First-principles data

Calculations on AlTiO3F (P42/m) with r2SCAN yield an area-weighted mean surface energy from the Wulff construction of 0.91 J m-2, an area fraction of the dominant facet family in the Wulff shape of 64 %, an ECS flatness of 1, a Wulff shape elongation of 1.67, an equilibrium crystal shape (ECS) sphericity Ψ of 0.87 and a formation energy of a 5 nm nanoparticle of -3.303 eV per atom.